First-principles data

Q: What does r2SCAN+rVV10 give for BaSnBrCl3 [P21/m]?
A: The cell volume V is 336.6 Å³ and the number of atoms in the cell is 12.

Task: estimate the r²SCAN result for LiMgAuC4 [C2].
Answer: unit-cell volume 226.8 Å³, number of atoms in the cell 14 and volume per atom 16.20 Å³

Q: What does r2SCAN+rVV10 give for InGeCrF6 [P3] (remark: doubtful)?
A: The cell volume is 142.9 Å³ and the number of formula units Z is 1.

Q: What does r²SCAN give for SmMn2Ge2 [I4/mmm]?
A: The cell volume V is 185.9 Å³ and the number of atoms in the cell is 10.

Task: estimate the vdW-DF3-opt2 result for W5Ta [C2/m].
Answer: cell volume (Z = 2) 193.5 Å³ and volume per atom 16.12 Å³

Q: What does MACE-MPA-0 (machine-learned potential) give for hcp Au [P63/mmc]?
A: The unit cell volume is 36.18 Å³ and the number of atoms in the cell is 2.

Q: What does r²SCAN give for La3Hf5Be12 [R-3m]?
A: The volume of the conventional unit cell (hexagonal axes) is 988.2 Å³ and the number of atoms in the cell is 60.

Task: estimate the LDA result for MgIrPtZn [F-43m].
Answer: unit cell volume (16 atoms) 219.8 Å³ and volume per atom 13.74 Å³

Q: What does PET-OMAD-S (machine-learned potential) give for Mo2W4Nb [Fmm2]?
A: The unit cell volume (28 atoms) is 443.2 Å³ and the volume per atom is 15.83 Å³.

Q: What does HISS give for Zn2SeTe [R3m]?
A: The cell volume V (hexagonal axes) is 613.1 Å³ and the number of atoms in the cell is 24.

Task: estimate the LDA result for Ag2ClBr [R-3m].
Answer: cell volume V (hexagonal axes) 245.5 Å³ and number of formula units Z 3

Task: estimate the r²SCAN result for HgLa2O4 [Pnma].
Answer: volume of the unit cell 514.6 Å³ and number of atoms in the cell 28